* ordered ZnTe$_{0.125}$Se$_{0.875}$ [F$\bar{4}$3m]: DFT-r2SCAN highest polar LO phonon frequency 242 cm-1
* CsAuBr2F [I4/mmm]: r2SCAN+rVV10 ab-plane hole mass 0.067 m_e, hole effective mass along the c axis 3.6 m_e